| Compound | Symmetry | Case | Functional | Average DOS within approximately ±0.2 eV of the Fermi level [states/eV per atom] | Average vF [10⁵ m/s] | Isotropically averaged Drude plasma energy [eV] | Directionally averaged resistivity–mean free path product [10⁻¹⁶ Ω m²] | Energy difference ΔE with respect to the unstrained lattice [meV/atom] | Average of the two in-plane principal stresses (tension taken as positive) [GPa] |
|---|---|---|---|---|---|---|---|---|---|
| β-Sn | #141 | +1% (110) biaxial strain | LDA | 0.499 | 12.16 | 9.086 | 8.441 | 1.804 | 1.070 |